| crystal | symmetry | system | functional | remark | result |
|---|---|---|---|---|---|
| monoclinic CsLaW2O8 | C2/c, No. 15 | - | DFT (r2SCAN) | - | electron mass (at 11° from the normal to the bc plane) 2.5 m_e; electron mass (at 11° from c) 3.2 m_e; electron mass (along b) 20 m_e |
| AsSF | P21/m | S on F's site | DD-RSH-CAM | - | transition level above valence band (+1/0) 1.37 eV; transition level below conduction band (+1/0) 2.87 eV; transition level above valence band (0/-1) 1.61 eV; transition level below conduction band (0/-1) 2.63 eV |
| trigonal BaMgAu2Si2 | P-3m1, No. 164 | - | DFT (PBEsol) | - | formation energy -0.54 eV per atom |
| tetragonal BaTaO2N | P4/mmm, No. 123 | - | DFT (r2SCAN) | - | field gradient Vzz (N) -2.68 ×10²¹ V/m²; field gradient's asymmetry (N) 0.00; quadrupole coupling size (N) 1.33 MHz; highest NQR line (N) 0.995 MHz |
| monoclinic Ca2Pt2Ga3Sn | Cm, No. 8 | (010) facet, outermost layer Ca2Pt2Ga3Sn, subsurface Ca2Pt2Ga3Sn | DFT (r2SCAN) | - | surface energy 1.16 J/m² |
| cubic ordered Mg0.75Hg0.25Se | P-43m, No. 215 | Cr dopant on a Mg site | r²SCAN+rVV10 with HSE06 band edges | - | emission width at 300 K (electron capture at charge +1) 0.34 eV |
| orthorhombic Rb2PtTe2 | Immm, No. 71 | - | r²SCAN+rVV10 | - | formation energy -0.94 eV per atom |
| MgZnSe2 | Cm | - | r²SCAN+rVV10 | - | energy above hull 26 meV/atom; cohesive energy 3.35 eV/atom; density 4.25 g/cm³ |
| trigonal SrAl2Si2O8 | P-3c1, No. 165 | - | DFT (r2SCAN) | - | elastic constant (C11) 180 GPa; elastic constant (C12) 77.4 GPa; elastic constant (C13) 55.4 GPa; elastic constant (C33) 142 GPa; elastic constant (C44) 34.0 GPa; elastic constant (C14) 2.5 GPa |
| Ge2TeS2 | Cc | - | r²SCAN+rVV10 | - | shear modulus 5 GPa; Young's modulus 11 GPa |
| monoclinic Rb2YBiTe4 | P2/m, No. 10 | - | DFT (PBEsol) | - | hole mass (harmonic mean over directions) 0.506 m_e; shear modulus (Hill average) 16.24 GPa; Young's modulus (Hill average) 40.99 GPa; Poisson's ratio (Hill average) 0.262; longitudinal speed of sound in a polycrystal 3.025 km/s |
| In0.25Al0.75P/Al0.1875Ga0.8125As on GaAs(001) | - | - | HSE06 + spin-orbit coupling | - | electron barrier from the first layer into the second 0.204 eV; hole barrier from the first layer into the second -0.719 eV; theoretical first layer's gap 2.049 eV; theoretical second layer's gap 1.534 eV |
| orthorhombic Rb2Se5 | P212121, No. 19 | - | r²SCAN+rVV10 | - | energy above hull 0.0 meV/atom; cohesive energy 2.88 eV/atom; density 4.29 g/cm³ |
| tetragonal Cs2In2Sb2I | I4/mmm, No. 139 | (103) facet | r²SCAN+rVV10 | - | work function 3.70 eV |
| CuAg2Ge2Si3P6 | I-42m | - | DFT (r2SCAN) | - | density 4.48 g/cm³; energy above competing phases 36 meV/atom; cohesive energy 3.84 eV/atom |
| Mn4Al3 | - | (001) slab, about 10 Å thick ({100} on the underlying cubic axes), with In for the outermost Al | TASK | doubtful | work function 3.86 eV |
| monoclinic TaPt3 | P21/m, No. 11 | - | DFT (r2SCAN) | - | shear modulus 111 GPa; Young's modulus 294 GPa; Poisson ratio 0.33; density 20.4 g/cm³; hydrostatic bulk modulus 285 GPa; universal anisotropy index 0.29 |
| cubic Ni3AuC | Pm-3m, No. 221 | - | DFT (r2SCAN) | - | permittivity at 633 nm (ε1) -3.8; permittivity at 633 nm (ε2) 20 |
| CdGa4P4S | R3m | electrons | HSE06 + spin-orbit coupling | - | highest power factor over relaxation time (300 K) 25 ×10¹⁰ W/(m K² s); highest power factor over relaxation time (600 K) 55 ×10¹⁰ W/(m K² s); highest power factor over relaxation time (900 K) 92 ×10¹⁰ W/(m K² s) |
| wurtz-kesterite Ag2ZnSiS4 | - | - | DFT (r2SCAN) | - | elastic constant (C44) 18.1 GPa; elastic constant (C55) 20.9 GPa; elastic constant (C66) 17.3 GPa; elastic constant (C15) 1.1 GPa; elastic constant (C25) 0.3 GPa; elastic constant (C35) 1.6 GPa |
| triclinic C16H18O4 | P-1, No. 2 | - | r²SCAN+rVV10 | - | nearest neighbours (C–H) 1.09 Å; nearest neighbours (C–O) 1.21 Å; nearest neighbours (C–C) 1.50 Å |
| Pmn21 AgCu2PS4(010) on R-3m KYS2(10-14) | - | - | r²SCAN+rVV10 with HSE06 band edges | - | valence offset (film less substrate) 0.118 eV; conduction offset (film less substrate) -0.640 eV |
| Y3RhPt2In2Sn | Amm2 | - | DFT (r2SCAN) | - | electrons per atom (filled shells, Y 4d) 2.0; band centre from the Fermi level (filled shells, Y 4d) -2.57 eV; electrons per atom (filled shells, Rh 4d) 8.5; band centre from the Fermi level (filled shells, Rh 4d) -2.29 eV; electrons per atom (filled shells, Pt 5d) 9.0; band centre from the Fermi level (filled shells, Pt 5d) -3.38 eV |
| orthorhombic Y2Rh2In | Immm, No. 71 | - | hybrid DFT (HSE06) | - | elastic Debye temperature 246.4 K |